Computed values

* CoPt9Sn2 (P4/mmm), neutral Pt on the Sn site, 24 atoms/cell: DFT-r2SCAN (remark: not the ground state) DOS within ~0.4 eV of E_F 0.798 states/eV per atom, spin polarisation of the electronic states near the Fermi level -3.36 %, maximum site-projected spin moment 2.424 μB
* EuNi2Ga (P6_3/mmc): DFT-HSE06 elastic modulus C13 26.99 GPa, elastic modulus C33 84.42 GPa, elastic modulus C44 13.90 GPa, maximum site-projected spin moment 6.936 μB, isotropic Poisson ratio (VRH) 0.326, longitudinal wave velocity of the polycrystalline aggregate 3.679 km/s
* Na3Ba2N (P-3m1): DFT-r2SCAN ⟨ε_2^inter⟩ (λ = 800–2500 nm) 14.9, mean absorption cross section per unit volume of a small sphere in water at wavelengths from 700 to 1350 nm 19.7 μm² per μm³, mean absorption cross section per unit volume of a small sphere in water at wavelengths from 400 to 700 nm 48.8 μm² per μm³
* Y2Rh3Sn5 (Cmc2_1): DFT-r2SCAN mean Bader charge on yttrium atoms 1.67 e, mean Bader charge on rhodium atoms -1.21 e, mean Bader charge on tin atoms 0.06 e
* La6RhP2S3 (C2/m): r2SCAN+rVV10 formation energy from the elements -1.95 eV per atom
* CsScTe2 (R-3m): DFT-HSE06 theoretical minimum direct energy gap 2.15 eV
* AgAuAl2S4 (I-4): DFT-PBEsol hole eff. mass (directional harmonic avg.) 0.613 m_e, maximum zone-centre vibrational frequency of the computational cell 437.2 cm^-1
* Y2Zn16Al (R3m): DFT-r2SCAN volume 15.5 Å³ per atom
* Sc6Ge2SiSe3 (C2/m): DFT-r2SCAN 3d orbital population per Sc atom (occupied states) 1.8, scandium 3d band centre (filled states only, Fermi level at zero) -2.31 eV, 4s orbital population per Ge atom (occupied states) 1.5, germanium 4s band centre (filled states only, Fermi level at zero) -8.19 eV, 4p orbital population per Ge atom (occupied states) 3.4, germanium 4p band centre (filled states only, Fermi level at zero) -1.68 eV
* Pd2B/N-terminated diamond (001) metal-semiconductor junction: r2SCAN with HSE06 band edges (remark: this method failed its lab check) electron injection barrier 3.39 eV, hole injection barrier 1.90 eV
* CaMn2O3 (01-12) (P-3m1): r2SCAN+U surface IP 3.71 eV
* Ca2RhZn3 (P6_3/mmc): DFT-r2SCAN Ca-site V_zz 1.05 ×10²¹ V/m², Ca quadrupolar asymmetry parameter η_Q 0.00, absolute value of the nuclear quadrupole coupling constant of calcium 1.03 MHz, maximum calcium nuclear quadrupole resonance (NQR) frequency 0.221 MHz, Rh-site V_zz -6.38 ×10²¹ V/m², Rh quadrupolar asymmetry parameter η_Q 0.00
* Sr2InTeO6 (P2_1/c): DFT-r2SCAN bare Drude plasma energy 2.72 eV, unscreened plasma energy (minimum over polarisation directions) 2.53 eV, lowest bulk plasmon energy 1.31 eV, interband threshold energy E_ib 1.63 eV, width of the transparent window on the high-energy side of the plasmon 0.31 eV, α_s (opaque sample) 75 %
* La5Ga2Ge (I4/mcm): DFT-r2SCAN Ga-site V_zz 3.69 ×10²¹ V/m², Ga quadrupolar asymmetry parameter η_Q 0.97, absolute value of the nuclear quadrupole coupling constant of gallium 15.2 MHz, maximum gallium nuclear quadrupole resonance (NQR) frequency 8.73 MHz, Ge-site V_zz -3.28 ×10²¹ V/m², Ge quadrupolar asymmetry parameter η_Q 0.00
* CeO2 (111) (fluorite type) with a Sn (100) overlayer: r2SCAN+rVV10 with HSE06 band edges electron injection barrier 0.79 eV
* CsNa2VO4 (I-42m): DFT-r2SCAN energy above hull (E_hull) 31 meV per atom, cohesive energy (E_coh) 4.69 eV per atom, ρ_calc 3.65 g cm⁻³